DFT results

TlMoH2Br8 in P-1, triclinic by r²SCAN+U+rVV10 -> magnetisation μ_0M 0.035 T
BaLaCu2O4 in Pmma, orthorhombic by HSE06 hybrid DFT -> largest local moment 0.67 Bohr magnetons, magnetisation μ_0M 0.00 T, energetic preference for ferromagnetism over the lowest-lying alternative ordering -191 meV per magnetic atom
In9Ga2Sn in P4/mmm, tetragonal by r2SCAN meta-GGA -> ε_1 at 633 nm -44, imaginary permittivity ε″ at 633 nm 19
ordered Hf0.5Zr0.5O2 in Pc, monoclinic, Al-Si pair (Al_Zr–Si_Hf), ordered mixed crystal by PBE0 -> pair binding energy (positive = bound) for (Al_Zr-Si_Hf)⁰ from Al_Zr⁻¹ + Si_Hf⁺¹ 0.59 eV, pair binding energy (positive = bound) for (Al_Zr-Si_Hf)⁻¹ from Al_Zr⁻¹ + Si_Hf⁰ 0.50 eV
BaCrF4 in C2/m, monoclinic by r²SCAN+U -> m_e* at 2° from [10−1] 0.58 m0, m_e* along b 0.74 m0, m_e* at 9° from [101] 0.82 m0
CoSi2 on top of diamond(111) by r²SCAN with HSE06 band edges (remark: this method failed its lab check) -> Schottky barrier to the conduction band 4.58 eV, Schottky barrier to the valence band 0.72 eV
ScHI2 in R3m by r²SCAN+D3(BJ) -> m_e* 1.07 m0
KTlCl4 in I41/a, tetragonal, n-type conduction by HSE06 + spin-orbit coupling -> peak relaxation-time-normalized power factor at room temperature 3.2 ×10¹⁰ W/(m K² s), peak relaxation-time-normalized power factor at 600 K 8.3 ×10¹⁰ W/(m K² s), peak relaxation-time-normalized power factor at 900 K 13 ×10¹⁰ W/(m K² s)